At the r2SCAN level, CaNiPdP₂ (space group I4̄m2) shows a reflectance (450 nm) of 40 %, a reflectance (550 nm) of 42 %, a reflectance (633 nm) of 41 % and a reflectance (650 nm) of 40 %.
According to r2SCAN, Y2Ag3Cd3 (space group R3m) has a reflectance (450 nm) of 41 %, a reflectance (550 nm) of 43 %, a reflectance (633 nm) of 62 % and a reflectance (650 nm) of 64 %.
At the r2SCAN level, LaNiGa (space group Pnma) shows a reflectance (450 nm) of 54 %, a reflectance (550 nm) of 54 %, a reflectance (633 nm) of 53 % and a reflectance (650 nm) of 53 %.
At the r2SCAN level, BaBi₂O₅ (space group Cmcm) shows a reflectance (450 nm) of 17 %, a reflectance (550 nm) of 18 %, a reflectance (633 nm) of 31 % and a reflectance (650 nm) of 32 %.
At the r2SCAN level, V₄NiAuC₂ (space group P6̄m2) shows a reflectance (450 nm) of 57 %, a reflectance (550 nm) of 63 %, a reflectance (633 nm) of 60 % and a reflectance (650 nm) of 60 %.
At the r2SCAN level, Zr2Co2Ga (space group Immm) shows a reflectance (450 nm) of 54 %, a reflectance (550 nm) of 52 %, a reflectance (633 nm) of 55 % and a reflectance (650 nm) of 56 %.
At the r2SCAN level, LaPt₃B (space group P4mm) shows a reflectance (450 nm) of 54 %, a reflectance (550 nm) of 56 %, a reflectance (633 nm) of 62 % and a reflectance (650 nm) of 61 %.
According to r2SCAN, Y₆P₃Se₂S (space group C2/m) has a reflectance (450 nm) of 23 %, a reflectance (550 nm) of 14 %, a reflectance (633 nm) of 6 % and a reflectance (650 nm) of 7 %.
At the r2SCAN level, Sr₂Pd₃Ge₄Si (space group P4̄m2) shows a reflectance (450 nm) of 44 %, a reflectance (550 nm) of 54 %, a reflectance (633 nm) of 59 % and a reflectance (650 nm) of 60 %.
At the r2SCAN level, La₂Pd₆Zn (space group P3̄m1) shows a reflectance (450 nm) of 51 %, a reflectance (550 nm) of 50 %, a reflectance (633 nm) of 50 % and a reflectance (650 nm) of 50 %.
At the r2SCAN level, Ba₂Pt₃ (space group Cmce) shows a reflectance (450 nm) of 45 %, a reflectance (550 nm) of 46 %, a reflectance (633 nm) of 42 % and a reflectance (650 nm) of 43 %.
At the r2SCAN level, ZrNiP₂ (space group Pnma) shows a reflectance (450 nm) of 44 %, a reflectance (550 nm) of 46 %, a reflectance (633 nm) of 50 % and a reflectance (650 nm) of 50 %.
According to r2SCAN, LaMgPdZn₂ (space group Imm2) has a reflectance (450 nm) of 54 %, a reflectance (550 nm) of 65 %, a reflectance (633 nm) of 62 % and a reflectance (650 nm) of 62 %.
According to r2SCAN, Ca₂BiPdO₆ (space group P2₁/c) has a reflectance (450 nm) of 33 %, a reflectance (550 nm) of 27 %, a reflectance (633 nm) of 23 % and a reflectance (650 nm) of 24 %.
According to r2SCAN, Ca2Pd4GeSb3 (space group P-4m2) has a reflectance (450 nm) of 25 %, a reflectance (550 nm) of 58 %, a reflectance (633 nm) of 65 % and a reflectance (650 nm) of 66 %.
According to r2SCAN, Y₂PdCu (space group P4/mmm) has a reflectance (450 nm) of 33 %, a reflectance (550 nm) of 44 %, a reflectance (633 nm) of 54 % and a reflectance (650 nm) of 56 %.
According to r2SCAN, MgAu₆Sn (space group P4/mmm) has a reflectance (450 nm) of 62 %, a reflectance (550 nm) of 70 %, a reflectance (633 nm) of 76 % and a reflectance (650 nm) of 75 %.
At the r2SCAN level, La₂ZrPt₄Ga₃ (space group P4̄m2) shows a reflectance (450 nm) of 42 %, a reflectance (550 nm) of 50 %, a reflectance (633 nm) of 48 % and a reflectance (650 nm) of 48 %.
At the r2SCAN level, AgGa9Al2 (space group C2/m) shows a reflectance (450 nm) of 84 %, a reflectance (550 nm) of 83 %, a reflectance (633 nm) of 81 % and a reflectance (650 nm) of 81 %.
At the r2SCAN level, Sr2MgAg4In3 (space group P-4m2) shows a reflectance (450 nm) of 58 %, a reflectance (550 nm) of 73 %, a reflectance (633 nm) of 76 % and a reflectance (650 nm) of 77 %.
At the r2SCAN level, Mg₂Co₆C (space group Fm3̄m) shows a reflectance (450 nm) of 55 %, a reflectance (550 nm) of 56 %, a reflectance (633 nm) of 56 % and a reflectance (650 nm) of 57 %.
At the r2SCAN level, SrMg₂CoGa (space group P4/mmm) shows a reflectance (450 nm) of 51 %, a reflectance (550 nm) of 44 %, a reflectance (633 nm) of 51 % and a reflectance (650 nm) of 51 %.
At the r2SCAN level, MnNiSb2 (space group P-3m1) shows a reflectance (450 nm) of 50 %, a reflectance (550 nm) of 57 %, a reflectance (633 nm) of 62 % and a reflectance (650 nm) of 62 %.
At the r2SCAN level, SrNi₂Ge₂ (space group I4/mmm) shows a reflectance (450 nm) of 46 %, a reflectance (550 nm) of 43 %, a reflectance (633 nm) of 37 % and a reflectance (650 nm) of 37 %.
According to r2SCAN, Pd3PtB2 (space group Pm) has a reflectance (450 nm) of 44 %, a reflectance (550 nm) of 43 %, a reflectance (633 nm) of 47 % and a reflectance (650 nm) of 47 %.
At the r2SCAN level, W₇Mo₅ (space group Cmmm) shows a reflectance (450 nm) of 55 %, a reflectance (550 nm) of 57 %, a reflectance (633 nm) of 58 % and a reflectance (650 nm) of 57 %.
According to r2SCAN, Ca₉In₄N (space group I4/m) has a reflectance (450 nm) of 42 %, a reflectance (550 nm) of 43 %, a reflectance (633 nm) of 56 % and a reflectance (650 nm) of 57 %.
At the r2SCAN level, Ba₂CuAu (space group Pmc2₁) shows a reflectance (450 nm) of 41 %, a reflectance (550 nm) of 54 %, a reflectance (633 nm) of 57 % and a reflectance (650 nm) of 57 %.
According to r2SCAN, Sc3Cu4Ga2 (space group C2/m) has a reflectance (450 nm) of 39 %, a reflectance (550 nm) of 50 %, a reflectance (633 nm) of 61 % and a reflectance (650 nm) of 62 %.
According to r2SCAN, Cr₂IrB₂ (space group Immm) has a reflectance (450 nm) of 56 %, a reflectance (550 nm) of 55 %, a reflectance (633 nm) of 53 % and a reflectance (650 nm) of 52 %.
According to r2SCAN, MgNiSn₃ (space group Cmmm) has a reflectance (450 nm) of 57 %, a reflectance (550 nm) of 60 %, a reflectance (633 nm) of 60 % and a reflectance (650 nm) of 61 %.
According to r2SCAN, fluorite-type CuAl₂ has a reflectance (450 nm) of 63 %, a reflectance (550 nm) of 33 %, a reflectance (633 nm) of 25 % and a reflectance (650 nm) of 32 %.